Simulation summary

r²SCAN predicts that Ca3Mg7Cu4 [No. 12] has a states at the Fermi level of 0.48 per eV per atom.